MoO$_{3}$ (molybdic oxide) (P6$_{3}$/m), N$_{\mathrm{O}}$ defect, site 6h at 0.5 0.42 0.25, in equilibrium with the phases into which the crystal would decompose by r2SCAN with HSE06 band edges → defect formation energy of the +2 charge state for E$_{F}$ at the valence band edge 1.67 eV, defect formation energy of the +1 charge state for E$_{F}$ at the valence band edge 3.15 eV, defect formation energy of the 0 charge state for E$_{F}$ at the valence band edge 5.41 eV, defect formation energy of the -1 charge state for E$_{F}$ at the valence band edge 7.60 eV
PdGeS3 (C2/m), Pd on Ge's site, in the growth that favours it most by r2SCAN+rVV10 with HSE06 band edges → defect formation energy of the +2 charge state for E$_{F}$ at the valence band edge 1.87 eV, defect formation energy of the +1 charge state for E$_{F}$ at the valence band edge 1.84 eV, defect formation energy of the 0 charge state for E$_{F}$ at the valence band edge 2.29 eV, defect formation energy of the -1 charge state for E$_{F}$ at the valence band edge 3.42 eV, defect formation energy of the -2 charge state for E$_{F}$ at the valence band edge 5.36 eV, defect formation energy of the -3 charge state for E$_{F}$ at the valence band edge 8.31 eV
stannite CuZn$_{2}$GaSe$_{4}$, Mg$_{\mathrm{Ga}}$ defect, in the growth that favours it most by r2SCAN with HSE06 band edges → defect formation energy of the 0 charge state for E$_{F}$ at the valence band edge 1.05 eV, defect formation energy of the -1 charge state for E$_{F}$ at the valence band edge 1.11 eV
Al1 Ca3 N3 (P2$_{1}$/c), Pr$_{\mathrm{Ca}}$ defect, site 4e at 0.08 0.14 0.15, in the growth that favours it most by r2SCAN with HSE06 band edges (remark: further charges may be stable) → defect formation energy of the +1 charge state for E$_{F}$ at the valence band edge -1.43 eV, defect formation energy of the -1 charge state for E$_{F}$ at the valence band edge 5.57 eV
Hg2 Mg1 S3 (Imm2), V$_{\mathrm{Mg}}$ defect, in the growth that favours it most by r2SCAN+rVV10 with HSE06 band edges → defect formation energy of the +4 charge state for E$_{F}$ at the valence band edge -0.73 eV, defect formation energy of the +3 charge state for E$_{F}$ at the valence band edge 0.00 eV, defect formation energy of the +2 charge state for E$_{F}$ at the valence band edge 0.15 eV, defect formation energy of the +1 charge state for E$_{F}$ at the valence band edge 1.28 eV, defect formation energy of the 0 charge state for E$_{F}$ at the valence band edge 1.72 eV, defect formation energy of the -1 charge state for E$_{F}$ at the valence band edge 3.19 eV
Ba1 Te4 Y2 (Pnma), Mg$_{\mathrm{Y}}$ defect, site 4c at 0.06 0.25 0.39, in the growth that favours it most by r2SCAN+rVV10 with HSE06 band edges → defect formation energy of the +1 charge state for E$_{F}$ at the valence band edge 1.18 eV, defect formation energy of the 0 charge state for E$_{F}$ at the valence band edge 0.85 eV, defect formation energy of the -1 charge state for E$_{F}$ at the valence band edge 0.89 eV
Ba2 Bi1 O6 Sb1 (C2/m), Bi$_{\mathrm{Ba}}$ defect, in the growth that favours it most by r2SCAN with HSE06 band edges (remark: further charges may be stable) → defect formation energy of the 0 charge state for E$_{F}$ at the valence band edge 1.52 eV
rock-salt barium monotelluride (Fm$\bar{3}$m), O$_{\mathrm{Te}}$ defect, in the growth that favours it most by r2SCAN+rVV10 with HSE06 band edges → defect formation energy of the +2 charge state for E$_{F}$ at the valence band edge 1.57 eV, defect formation energy of the +1 charge state for E$_{F}$ at the valence band edge 2.59 eV, defect formation energy of the 0 charge state for E$_{F}$ at the valence band edge 1.74 eV
Al2 Bi1 S4 (P4/nnc), Cl$_{\mathrm{S}}$ defect, in the growth that favours it most by r2SCAN with HSE06 band edges (remark: further charges may be stable) → defect formation energy of the +1 charge state for E$_{F}$ at the valence band edge -0.97 eV, defect formation energy of the 0 charge state for E$_{F}$ at the valence band edge 1.61 eV, defect formation energy of the -1 charge state for E$_{F}$ at the valence band edge 4.06 eV
carlfriesite (CaTe$_{3}$O$_{8}$), N$_{\mathrm{O}}$ defect, site 8f at 0.1 0.09 0.41, in the growth that favours it most by r2SCAN with HSE06 band edges → defect formation energy of the +2 charge state for E$_{F}$ at the valence band edge 2.51 eV, defect formation energy of the 0 charge state for E$_{F}$ at the valence band edge 4.22 eV, defect formation energy of the -1 charge state for E$_{F}$ at the valence band edge 5.53 eV
insoluble anhydrite (calcium sulphate), H$_{\mathrm{i}}$ defect, in the growth that favours it most by r2SCAN with HSE06 band edges → defect formation energy of the +1 charge state for E$_{F}$ at the valence band edge -1.75 eV, defect formation energy of the 0 charge state for E$_{F}$ at the valence band edge 3.04 eV, defect formation energy of the -1 charge state for E$_{F}$ at the valence band edge 6.84 eV
Al2 Cu2 S1 Se3 (C2), F$_{\mathrm{Se}}$ defect, site 2a at 0 0.73 0, in the growth that favours it most by r2SCAN with HSE06 band edges → defect formation energy of the +1 charge state for E$_{F}$ at the valence band edge 0.90 eV, defect formation energy of the -1 charge state for E$_{F}$ at the valence band edge 4.63 eV